DFT results

When SrMg3PbN4 (Cm, No. 8) is calculated with DFT (r2SCAN), the me* is 0.16 m_e.
When CH4N6 (P2_1/c, No. 14) is calculated with r2SCAN+rVV10, the me* is 9.60 m_e.
We ran rev-vdW-DF2 on InGa3Te10 (Cm, No. 8) (remark: doubtful) and found that its me* is 0.31 m_e.
We ran DFT (LDA) on CdHgZn3S5 (Pm, No. 6) and found that its me* is 0.12 m_e.
When CsSF5 (P2_1/m, No. 11) is calculated with DFT (r2SCAN), the me* is 3.20 m_e.
We ran DFT (PBEsol) on CaBi2HfO6 (R3, No. 146) and found that its me* is 0.99 m_e.
When Cs2RbOsO4 (C2, No. 5) is calculated with DFT (r2SCAN), the me* is 2.30 m_e.
We ran r2SCAN+U on FrMnF3 (R-3m, No. 166) and found that its me* is 0.41 m_e.
When KMgIrCl6 (P312, No. 149) is calculated with LDA+SOC, the me* is 3.86 m_e.
We ran r2SCAN+rVV10 on CsAuPo (Pmma, No. 51) and found that its me* is 0.38 m_e.
When KMoH2Br8 (P-1, No. 2) is calculated with r2SCAN+U+rVV10, the me* is 0.81 m_e.
When NaBiHf2O6 (C2/m, No. 12) is calculated with mBJ, the me* is 2.44 m_e.
When YTaIr2Sb2 (Pmn2_1, No. 31) is calculated with HLE17, the me* is 0.75 m_e.
When K2PdAs2 (Cmcm, No. 63) is calculated with r2SCAN+rVV10, the me* is 1.10 m_e.
When Rb2AuBr (Cmcm) is calculated with r2SCAN+rVV10, the me* is 0.58 m_e.
We ran r2SCAN+rVV10 on C10H4Br4N2 (P-1, No. 2) and found that its me* is 8.20 m_e.
We ran BEEF-vdW on BaK2GeSSe3 (P1, No. 1) (remark: doubtful) and found that its me* is 0.36 m_e.
We ran HSE06+D3 on GeSSe (Ima2, No. 46) (keeping the SiSSe lattice) and found that its me* is 0.72 m_e.
When MgSc2Te4 (Fd-3m) is calculated with r2SCAN+rVV10, the me* is 0.45 m_e.
When Sn4CdSeTe4 (R3m, No. 160) is calculated with hybrid DFT (HSE06) (remark: doubtful: the gap is so narrow that the bands may be inverted), the me* is 0.13 m_e.
When wolframite-type InVO4 is calculated with HLE17 (remark: doubtful), the me* is 3.08 m_e.
We ran WC on CsLiZnTe2 (I-4m2, No. 119) and found that its me* is 0.18 m_e.
We ran DFT (r2SCAN) on Ba2NF (Fd-3m, No. 227) and found that its me* is 0.62 m_e.
We ran SCAN on LiNbO3-type LiTaO3 and found that its me* is 1.25 m_e.
When KRuAsO6 (P312) is calculated with DFT (r2SCAN), the me* is 3.00 m_e.
We ran DFT (r2SCAN) on Ga2AlP2As (I-4m2, No. 119) (remark: doubtful) and found that its me* is 0.36 m_e.
We ran r2SCAN+rVV10 on PuHBr4 (P-1, No. 2) and found that its me* is 9.80 m_e.
When LaNiBi (F-43m, No. 216) is calculated with DFT (r2SCAN), the me* is 0.63 m_e.
When Am4Zr3O12 (P-1, No. 2) is calculated with DFT (r2SCAN), the me* is 9.20 m_e.
We ran r2SCAN+rVV10 on Tl2PrPmS4 (P2/m, No. 10) and found that its me* is 0.94 m_e.
We ran DFT (r2SCAN) on Ac2HfO2N2 (I4/mmm) and found that its me* is 0.48 m_e.
We ran DFT (r2SCAN) on BaLa2MgO5 (Immm, No. 71) and found that its me* is 0.92 m_e.